compound, theory, remark, Kubo-Greenwood resistivity at 300 K [μΩ-cm]
a-B14Ti63W23, DFT (r2SCAN), a learned potential made the glass; some cells are partly ordered, 179